r2SCAN+rVV10 gives La3AsS5Br2 (Cc) a mh at 3° to the (100) plane normal of 0.67 m0, a hole band mass in a direction inclined at 3° to [001] of 2.1 m0 and a hole effective mass along [010] of 3.7 m0. DFT-r2SCAN gives La2Mn3Cu9As7 (P-6) a worst-axis resistivity scaling figure of merit ρ0 × λ of 284 ×10⁻¹⁶ Ω m² and a charge-current spin polarization Pj of -3 %. DFT-r2SCAN predicts that MgAg2SnSe4 (I-42m) has an electron band mass of 0.10 m0. DFT-HSE06 predicts that a neutral missing In atom (site 3 of 3) in Y3In3Ga2N8 (Pm) (32-atom simulation cell) has a computed largest eigenvalue gap in the neighborhood of the Fermi level of 1.069 eV, a computed energy of the lowest unoccupied state relative to the highest occupied state of 1.069 eV, a M_tot per cell of 3 Bohr magnetons and a largest local spin magnetic moment μ_spin of 0.600 Bohr magnetons. DFT-r2SCAN gives Mg6HgCd2 (P-62m) a formation energy from the elements of -0.1 eV per atom. r2SCAN+rVV10 gives Fd-3m LaPt2(110) on R-3m B6O(01-12), fit 2 (remark: this method failed a lab check: work of separation) a work of separation per unit area of 2.78 J m-2. r2SCAN+U+rVV10 gives Cs2CoBr4 (P21/m) a closest Co–Br contact distance of 2.40 Å and a closest Cs–Br contact distance of 3.52 Å. r2SCAN+rVV10 predicts that RbTb2Ag3Te5 (Cmcm) has an effective hole mass parallel to a of 0.17 m0, a hole effective mass along c of 0.58 m0 and a hole effective mass along [010] of 1.6 m0.